First-principles data

LDA force theorem predicts that Fe7 Sn1 (space group Im-3m, cubic) (transition: Curie) has a paramagnetic Curie temperature θ_p (force theorem) of 1672 K, a spin-wave bandwidth (magnetic force theorem) of 701 meV and a coefficient D of the long-wavelength magnon dispersion ħω ≈ Dq² from the force theorem of 289 meV Å².
PBE force theorem predicts that Co2 H1 Mn1 Ti1 (space group Immm, orthorhombic) (transition: Curie) has a paramagnetic Curie temperature θ_p (force theorem) of 756 K.
PBE force theorem gives perovskite strontium cobaltite (transition: Curie) a paramagnetic Curie temperature θ_p (force theorem) of 566 K and a spin-wave bandwidth (magnetic force theorem) of 339 meV.
PBE force theorem predicts that Co6 Y1 (space group P42/mnm, tetragonal) (transition: Curie) has a paramagnetic Curie temperature θ_p (force theorem) of 1390 K, a spin-wave bandwidth (magnetic force theorem) of 718 meV and a coefficient D of the long-wavelength magnon dispersion ħω ≈ Dq² from the force theorem of 672 meV Å².
PBE force theorem predicts that As1 Mn1 Rh1 (space group Pnma, orthorhombic) (transition: Curie) has a paramagnetic Curie temperature θ_p (force theorem) of 717 K, a spin-wave bandwidth (magnetic force theorem) of 182 meV and a coefficient D of the long-wavelength magnon dispersion ħω ≈ Dq² from the force theorem of 279 meV Å².
PBE force theorem gives Co1 Ir1 Mn1 Si1 (space group F-43m, cubic) (transition: Curie) a paramagnetic Curie temperature θ_p (force theorem) of 955 K, a spin-wave bandwidth (magnetic force theorem) of 514 meV and a coefficient D of the long-wavelength magnon dispersion ħω ≈ Dq² from the force theorem of 656 meV Å².
PBE force theorem gives Mn4 O5 (space group P21/m, monoclinic) (transition: Curie) a paramagnetic Curie temperature θ_p (force theorem) of -954 K.
PBE force theorem predicts that Mn1 Nb1 O4 (space group I41md, tetragonal) (transition: Curie) has a paramagnetic Curie temperature θ_p (force theorem) of -78 K. When Mn1 Nb1 O4 (rutile, P42/mnm) is measured, the Curie-Weiss temperature is -60 K (fit 78 to 295 K, magnetic susceptibility).
PBE force theorem gives β-CsCoO2 (transition: Néel) a paramagnetic Curie temperature θ_p (force theorem) of -746 K, a spin-wave bandwidth (magnetic force theorem) of 181 meV and a magnon speed v_m (force theorem) of 78.5 km/s.
PBE force theorem predicts that Ga1 Mn1 Pd1 (space group P63/mmc, hexagonal) (transition: Curie) has a paramagnetic Curie temperature θ_p (force theorem) of -112 K.
PBE force theorem predicts that H1 Mn2 Ni6 (space group Fm-3m, cubic) (transition: Curie) has a paramagnetic Curie temperature θ_p (force theorem) of 1073 K, a spin-wave bandwidth (magnetic force theorem) of 181 meV and a coefficient D of the long-wavelength magnon dispersion ħω ≈ Dq² from the force theorem of 460 meV Å².
PBE force theorem gives Co8H (space group Fm-3m) (transition: Curie) a paramagnetic Curie temperature θ_p (force theorem) of 1494 K, a spin-wave bandwidth (magnetic force theorem) of 704 meV and a coefficient D of the long-wavelength magnon dispersion ħω ≈ Dq² from the force theorem of 629 meV Å².
PBE force theorem predicts that Cl14 Mn3 Re2 (space group C2, monoclinic) (transition: Curie) has a paramagnetic Curie temperature θ_p (force theorem) of -420 K.
LDA force theorem gives Cu5 F14 (space group P-1, triclinic) (transition: Curie) a paramagnetic Curie temperature θ_p (force theorem) of -151 K and a spin-wave bandwidth (magnetic force theorem) of 302 meV.
PBE force theorem predicts that Cr2 O5 V1 (space group C2/c, monoclinic) (transition: Néel) has a paramagnetic Curie temperature θ_p (force theorem) of -110 K.
PBE force theorem gives hematite (iron sesquioxide) (transition: Néel) a paramagnetic Curie temperature θ_p (force theorem) of -1980 K, a spin-wave bandwidth (magnetic force theorem) of 264 meV and a magnon speed v_m (force theorem) of 83.4 km/s. When it is measured, the Curie-Weiss temperature is -2000 K (hematite).
PBE force theorem gives Cu3 Mn1 O5 (space group C2221, orthorhombic) (transition: Curie) a paramagnetic Curie temperature θ_p (force theorem) of 255 K and a spin-wave bandwidth (magnetic force theorem) of 81 meV.
PBE force theorem gives Co6 P1 (space group P4/mmm, tetragonal) (transition: Curie) a paramagnetic Curie temperature θ_p (force theorem) of 1103 K, a spin-wave bandwidth (magnetic force theorem) of 687 meV and a coefficient D of the long-wavelength magnon dispersion ħω ≈ Dq² from the force theorem of 453 meV Å².
PBE force theorem gives Be3 Mn2 Ni1 (space group P63/mmc, hexagonal) (transition: Néel) a paramagnetic Curie temperature θ_p (force theorem) of -554 K, a spin-wave bandwidth (magnetic force theorem) of 211 meV and a magnon speed v_m (force theorem) of 50.3 km/s.
PBE force theorem gives Co3 Mn2 Y1 (space group P6/mmm, hexagonal) (transition: Curie) a paramagnetic Curie temperature θ_p (force theorem) of 566 K, a spin-wave bandwidth (magnetic force theorem) of 500 meV and a coefficient D of the long-wavelength magnon dispersion ħω ≈ Dq² from the force theorem of 254 meV Å².